Calculated properties

Within PET-OMat-S (machine-learned potential), rock-salt VC is found to have a unit cell volume of 72.05 Å³, a number of atoms in the cell of 8 and a volume per atom of 9.006 Å³.